Simulation summary

r²SCAN with HSE06 band edges run on alpha-tellurium dioxide, Sb(Te), growth conditions most conducive to defect formation finished: formation energy at the VBM for charge state 0 = 1.40 eV, formation energy at the VBM for charge state -1 = 2.62 eV
DFT-r2SCAN run on Zr2NiRuBi2 (I-42d) finished: C11 = 222 GPa, C12 = 79.9 GPa, C13 = 80.0 GPa, C33 = 221 GPa, C44 = 54.9 GPa, C66 = 54.4 GPa
DFT-r2SCAN run on Sc2CdO4 (R3m), on the lattice of Sc2ZnO4 finished: lowest optical phonon frequency at Γ (imaginary shown as negative) = 35.86 cm-1, one-third of the trace of the high-frequency dielectric tensor = 4.317, directionally averaged long-wavelength refractive index = 2.078, birefringence n_∥ − n_⊥ relative to the optic axis = 0.005
DFT-PBEsol run on TaRhCoZn (I-4m2), 5 GPa finished: lowest optical phonon frequency at Γ (imaginary shown as negative) = 148.6 cm-1
DFT-r2SCAN run on La5Co2Al2 (Pbam) (remark: metallic, and in good metals electrons carry most of the heat) finished: K/μ = 1.75, longitudinal sound velocity = 3.70 km s⁻¹, S-wave velocity V_S = 2.11 km s⁻¹, average sound speed v_avg = 2.34 km s⁻¹, θ_D = 237 K, minimum lattice thermal conductivity = 0.51 W/(m K)
r²SCAN+rVV10 with HSE06 band edges run on Ge2SeS (P21/m), As on Ge's site, site 2e at 0.11 0.25 0.37 (remark: further charges may be stable) finished: transition level ε(1-/1+) measured from the VBM = 0.96 eV, transition level ε(1-/1+) measured down from the CBM = 0.58 eV
r²SCAN+rVV10 run on CsGd2AgS4 (Cmcm) finished: cell volume per atom = 25.7 A^3/atom
r²SCAN+rVV10 run on ZnInGaTe2Se2 (P1), at 600 K finished: phonon thermal conductivity = 2.4 W/(m K), lattice thermal conductivity κ_pure of isotopically pure material = 2.4 W/(m K), lattice thermal conductivity including grain-boundary scattering (100 nm grains) = 1.5 W/(m K), phonon thermal diffusivity D_ph = 1.7 mm²/s, ρc_v = 1.43 MJ/(m³ K), heat-capacity-weighted anharmonic linewidth-to-frequency ratio in percent = 2.5
r²SCAN+U run on lithium iron(III) pyrophosphate (P2_1), T = 600 K finished: cubic anharmonicity of the forces at classical thermal amplitudes as a percentage of the harmonic term = 19, percent of heat-carrying phonon scattering due to four-phonon processes = 23, percentage of lattice thermal conductivity from wave-like tunnelling = 28
DFT-HSE06 run on AgCu8 (I4/mmm) finished: ΔH_f = 0.03 eV/atom
DFT-r2SCAN run on PbCd3Se2Te2 (Cm), P(Se) (4-fold site), sublattice concentration 1/8 finished: substitution energy = 1.76 eV
rVV10 run on NbSe2Cl2 (C2/m) finished: lowest optical phonon frequency at Γ (imaginary shown as negative) = 70.18 cm-1
r²SCAN+rVV10 run on La2Bi (I4/mmm) finished: Bi-site V_zz = 4.34 ×10²¹ V/m², EFG asymmetry parameter η at the Bi site = 0.00, magnitude of e²qQ/h at the Bi site = 44.3 MHz, highest Bi NQR frequency = 7.38 MHz
r²SCAN+rVV10 run on C14H16N6NiO4S2 (P-1) finished: shortest O–H distance = 0.98 angstrom, shortest N–H distance = 1.01 angstrom, shortest C–H distance = 1.08 angstrom, shortest C–N distance = 1.17 angstrom, shortest C–O distance = 1.24 angstrom, NN C–C separation = 1.39 angstrom
RPA@r²SCAN run on MoNi2Ga (P4/mmm) finished: ΔH_f = -0.17 eV/atom
DFT-r2SCAN run on Tm3Ir (Pnma), (001)-oriented surface, top layer Ir, then Tm finished: surface energy σ = 1.43 J m-2
GAM run on K4InI3Br2 (C2/m) (remark: doubtful) finished: hole effective mass (harmonic mean over directions) = 0.600 m₀
DFT-HSE06 run on Hf2Zr3Rh3 (Immm), (100)-oriented surface, 8.5 Å thick layer (remark: doubtful: it includes the strain energy of another functional's geometry) finished: surface energy σ = 2.03 J m-2
r²SCAN+rVV10 run on RbSeS4 (P-1) finished: hole effective mass at 4° from the c* axis = 1.1 m₀, hole effective mass along a direction 19° from [110] = 1.5 m₀, hole effective mass along a direction 4° from [1−10] = 6.3 m₀
DFT-PBEsol run on AuAlSe2 (R-3m) finished: electron band mass = 0.15 m₀
DFT-r2SCAN run on Ca4MgGa2 (R-3m) finished: magnitude of e²qQ/h at the Ga site = 3.93 MHz, highest Ga NQR frequency = 1.96 MHz
r²SCAN+rVV10 run on cubic TiRu (111)/fcc Ni (111) stack finished: ideal work of separation (W_sep) = 4.30 J m-2, shortest interfacial contact distance = 2.46 angstrom, Φ(TiRu) − Φ(Ni) = -0.76 eV
HSE06 with r²SCAN's spin-orbit shift run on Bi2Se3/In2Se3-oct heterobilayer finished: computed band gap of In2Se3-oct = 1.50 eV
DFT-r2SCAN run on Sr3O2(SO4) (Cmc21) (remark: without LO-TO splitting) finished: ω_max(Γ) = 1117 cm-1